DFT results

half-Heusler LiCdAs in F-43m, cubic by DFT (r2SCAN) => E above hull 0.0 meV/atom, E_coh 2.43 eV per atom, calculated density 5.21 g/cc
triclinic HgAl2Te3Se in P1, triclinic by r²SCAN+rVV10 => E above hull 19 meV/atom, E_coh 3.17 eV per atom, calculated density 5.56 g/cc, formation energy per atom including spin-orbit coupling -0.535 eV per atom
monoclinic Rb3GeSe3 in C2/m, monoclinic by r²SCAN+rVV10 => E above hull 0.0 meV/atom, E_coh 3.27 eV per atom, calculated density 3.95 g/cc
BaMgZnO3 in Cmcm by DFT (r2SCAN) => E above hull 80 meV/atom, E_coh 4.71 eV per atom, calculated density 5.70 g/cc
monoclinic C5H7Br2ClN2O in P21/c, monoclinic by r²SCAN+rVV10 => E above hull 204 meV/atom, E_coh 4.28 eV per atom, calculated density 2.26 g/cc
C4H3N5O3 in P21/c by r²SCAN+rVV10 => E above hull 561 meV/atom, E_coh 4.71 eV per atom, calculated density 1.83 g/cc
tetragonal barium tungstate in I41/amd, tetragonal by DFT (r2SCAN) => E above hull 42 meV/atom, E_coh 6.39 eV per atom, calculated density 5.53 g/cc, formation energy per atom including spin-orbit coupling -2.825 eV per atom [lab value: BaWO4 (I41/a): formation enthalpy = -1703 kJ/mol (298 K); BaWO4 (tetragonal, I41/a): density = 6.35 g/cm³]
tetragonal Rb2HfBrCl5 in I4mm, tetragonal by r²SCAN+rVV10 => E above hull 3 meV/atom, E_coh 4.10 eV per atom, calculated density 3.87 g/cc, formation energy per atom including spin-orbit coupling -2.274 eV per atom